DFT results

Task: estimate the r²SCAN on a learned potential's paths result for germanium diffusing interstitially in NiYGe3 (No. 65) (path: the easiest).
Answer: migration barrier 0.43 eV

Task: estimate the hybrid DFT (HSE06) result for hydrogen diffusing interstitially in rutile titanium(IV) oxide (q=+1) (remark: The test that the top is a first-order saddle didn't settle).
Answer: migration barrier (along [0 0 1]) 0.72 eV

Task: estimate the DFT (r2SCAN) result for diffusion of the Ru(Au)-Va(Au) complex in fcc gold.
Answer: migration barrier (in all three dimensions) 1.10 eV, top of the highest hop in which the guest moves 1.10 eV, activation energy of diffusion 1.55 eV, vacancy formation energy 0.46 eV and solute-vacancy binding energy (positive if they attract) 0.02 eV

Q: What does DFT (r2SCAN) give for diffusion of the Zr(Ni)-Va(Ni) complex in orthorhombic nickel monosilicide?
A: The migration barrier (along [0 1 0]) is 2.25 eV, the top of the highest hop in which the guest moves is 0.73 eV and the upper bound on the migration barrier (in all three dimensions) is 3.00 eV.

Task: estimate the CCSD(T) embedded in RPA+ result for copper diffusing interstitially in 3C-carborundum (q=+1) (remark: The region's orbitals weren't clearly set apart from the rest in both structures, so the two regions may not be alike; this method missed its lab check).
Answer: migration barrier (in all three dimensions) 1.90 eV

Task: estimate the r²SCAN on a learned potential's paths result for Zn migration by the vacancy mechanism in Zn8TeSe7 (F-43m) (charge: 2, path: the easiest).
Answer: migration barrier 1.22 eV

Task: estimate the RPA+ on HSE06's orbitals result for antimony diffusing interstitially in zinc-blende boron monoarsenide (q=+1) (remark: this method missed its lab check).
Answer: migration barrier (in all three dimensions) 3.01 eV

Q: What does RPA+ on HSE06's orbitals give for nitrogen diffusing interstitially in zinc-blende aluminium arsenide (q=-1)?
A: The migration barrier (in all three dimensions) is 1.59 eV.

Q: What does r²SCAN on a learned potential's paths give for magnesium vacancy diffusion in magnesium aluminium oxide spinel (No. 227) (ion charge: 2, path: the easiest)?
A: The migration barrier is 0.67 eV.

Task: estimate the DFT (r2SCAN) result for diffusion of the Cl(O)-Va(O) complex in β-gallia (q=+3) (remark: The guest and the vacancy have formal charges of one sign, so they may repel, and be kept together only by the definition; this method missed its lab check).
Answer: migration barrier (along [0 1 0]) 1.92 eV

Task: estimate the RPA+ on HSE06's orbitals result for oxygen vacancy diffusion in tetragonal strontium titanium oxide (q=+2) (remark: not checked against measurements).
Answer: migration barrier (one hop, over the shortest distance, 2.77 Å) 0.57 eV

Task: estimate the CCSD(T) embedded in RPA+ result for antimony diffusing interstitially in zinc-blende boron nitride (q=+3) (remark: r2SCAN's barrier changed by -0.38 eV from the smaller supercell to the larger, so it may not be converged in the cell's size; r2SCAN's value in the smaller cell, where this and the later corrections are taken, differs from the larger cell's by 0.35 eV; this method missed its lab check).
Answer: migration barrier (in all three dimensions) 6.40 eV

Q: What does RPA+ on r²SCAN's orbitals give for Mn migration by the interstitial mechanism in GaAs (zinc-blende, charge +2, unpaired electrons: 5)?
A: The migration barrier (in all three dimensions) is 0.75 eV.

Q: What does RPA+ on r²SCAN's orbitals give for nickel diffusing interstitially in zinc-blende gallium monophosphide (q=0)?
A: The migration barrier (in all three dimensions) is 0.61 eV.

Q: What does DFT (r2SCAN) give for diffusion of the Pt(Cu)-Va(Cu) complex in fcc copper?
A: The migration barrier (in all three dimensions) is 1.20 eV, the top of the highest hop in which the guest moves is 1.20 eV, the activation energy of diffusion is 2.34 eV, the vacancy formation energy is 1.18 eV and the solute-vacancy binding energy (positive if they attract) is 0.04 eV.
In the lab, Cu (Fm-3m) shows an activation energy of diffusion of 2.42 eV (for Pt, at 0.85-0.99 of melting point).

Task: estimate the DFT (r2SCAN) result for He migration by the interstitial mechanism in Si2N2O (orthorhombic, charge 0) (remark: this method missed its lab check).
Answer: migration barrier (along [0 0 1]) 0.23 eV